DFT results

Ti2VAu (Ama2) by PET-OMat-S (machine-learned potential) → unit cell volume 254.8 Å³, number of atoms in the cell 16
orthorhombic MoTa₄Zr (Amm2, orthorhombic) by EAM (force field) → unit cell volume 218.6 Å³, number of atoms in the cell 12
tetragonal H₆Sr₂Zn (I4/mmm, tetragonal) by DFT (PBEsol) → volume of the conventional unit cell 201.9 Å³, number of atoms in the cell 18, volume per atom 11.22 Å³
orthorhombic SSe₂Y₂ (Immm, orthorhombic) by r2SCAN meta-GGA → unit cell volume 279.1 Å³, number of atoms in the cell 10
SnTaO3 (C2) by r2SCAN meta-GGA → cell volume (Z = 4) 335.3 Å³
tetragonal Co₂Ir₃ (I4/mmm, tetragonal) by PET-OMat-S (machine-learned potential) → conventional cell volume (10 atoms) 130.5 Å³, volume per atom 13.05 Å³
cubic CaGdPt₄ (F4̄3m, cubic) by r2SCAN meta-GGA → volume of the unit cell (Z = 4) 449.8 Å³
monoclinic O₈Si₃Ti (C2/m, monoclinic) by PET-OMat-S (machine-learned potential) → volume of the unit cell (24 atoms) 208.2 Å³
tetragonal CrGaPt₂ (P4/mmm, tetragonal) by r2SCAN meta-GGA → unit-cell volume (Z = 1) 59.11 Å³, volume per atom 14.78 Å³
tetragonal AlCa₂O₆Ta (P4/mmm, tetragonal) by revPBE → unit cell volume (Z = 1) 119.6 Å³
monoclinic CuF₆Mn₂ (P2₁/c, monoclinic) by r2SCAN+U → unit-cell volume (Z = 4) 413.3 Å³
trigonal Bi₄PbTe₇ (P3̄m1, trigonal) by r2SCAN+rVV10 → unit cell volume 418.2 Å³, number of formula units Z 1
Tl3U2PuSe6 (C2/m) by r2SCAN+rVV10 → conventional cell volume 717.4 Å³, number of atoms in the cell 24, volume per atom 29.89 Å³
triclinic sodium tetratellurite (P1̄, triclinic) by r2SCAN meta-GGA → unit-cell volume 469.2 Å³, number of formula units Z 2
triclinic Br₆MnNaTl₂ (P1̄, triclinic) by r2SCAN+U+rVV10 → cell volume V (10 atoms) 297.5 Å³
hexagonal In₅Sr (P6/mmm, hexagonal) by DFT (PBEsol) → unit cell volume 160.1 Å³, number of formula units Z 1
W3S5Te (Cm) by rVV10 → cell volume V (18 atoms) 361.8 Å³, volume per atom 20.10 Å³
VW4Ge3 (I4/mcm) by DFT (PBEsol) → volume of the conventional unit cell (Z = 4) 467.4 Å³
orthorhombic PRuY₂ (Amm2, orthorhombic) by HSEsol → unit cell volume (Z = 2) 161.8 Å³, volume per atom 20.22 Å³
rhombohedral K₃RbS₄Ti (R3m, rhombohedral) by HSE06 hybrid DFT → unit-cell volume (hexagonal axes, 27 atoms) 1090 Å³
trigonal yttrium oxyfluoride by r2SCAN+rVV10 → cell volume (hexagonal axes) 233.8 Å³, number of formula units Z 6
CsK2RbAu2P2 (Pm) by r2SCAN meta-GGA → cell volume V (8 atoms) 247.6 Å³
cubic FeMnO₆Sr₂ (Fm3̄m, cubic) by SevenNet-l3i5 (machine-learned potential) → conventional cell volume (Z = 4) 480.7 Å³, volume per atom 12.02 Å³
monoclinic AsLi₅O₅ (C2/m, monoclinic) by r2SCAN meta-GGA → conventional cell volume 189.4 Å³, number of formula units Z 2, volume per atom 8.611 Å³